r2SCAN+rVV10 run on β-GeSe2(012) surface, top layer Se (out of GeSe), then Ge, 2 Se (out of GeSe3), 2 Se, Se, 2 Ge, GeSe (out of GeSe3), Se, GeSe2, Ge (out of GeSe) and Se finished: theoretical surface band gap = 1.85 eV
DFT (r2SCAN) run on KSm(SO4)2·H2O (space group P21/c), (100) surface, ending in O (out of OH) over O (out of SO), S (out of SO), O, H (out of OH) and O (remark: 4f levels left out) finished: theoretical surface band gap = 5.39 eV
DFT (r2SCAN) run on Ca2FeN2(001) surface (space group C2/m), top layer Fe, then N finished: theoretical surface band gap = 0.52 eV
DFT (r2SCAN) run on Ba3In2(PO4)4(010) surface (space group P21/c), top layer 2 O, then O finished: theoretical surface band gap = 3.49 eV
DFT (r2SCAN) run on CuMgVO4(111) surface (space group Cmcm), top layer half a plane of MgO2, then Cu finished: theoretical surface band gap = 1.17 eV
DFT (r2SCAN) run on Na3BS3(11-1) surface (space group C2/c), top layer S, then Na finished: theoretical surface band gap = 2.72 eV
r2SCAN+U+rVV10 run on C6H12CaMnO12(11-1) surface (space group C2/c), top layer H (out of CaCH2O), then O, HO (out of H2O), H (out of H2O), CaCHO (out of CaCH2O) and HO finished: theoretical surface band gap = 2.76 eV
DFT (r2SCAN) run on La3AsO3(100) surface (space group C2/m), top layer O, then La finished: theoretical surface band gap = 1.17 eV
r2SCAN+U run on Ba4FeTaO8 (space group Cmmm), (041) surface, ending in BaO over half a plane of Fe and 2 O finished: theoretical surface band gap = 1.14 eV
r2SCAN+rVV10 run on TlBiTe2(10-11) surface (space group R-3m), top layer half a plane of Bi, then Te finished: theoretical surface band gap = 0.55 eV
r2SCAN+U run on LiMo3O4(PO4)3(010) surface (space group P-1), top layer 2 O (out of 3 O), then O, O (out of 3 O) and 2 P finished: theoretical surface band gap = 1.26 eV
r2SCAN+rVV10 run on Ag3NbSe2S2(010) surface (space group Cmm2), top layer half a plane of Ag, then S finished: theoretical surface band gap = 1.45 eV